Calculated properties

Q: What does HSE06 hybrid DFT give for Ag2Te4O11 in P-1, No. 2?
A: The theoretical least direct gap is 2.95 eV and the theoretical band gap with spin-orbit coupling is 2.79 eV.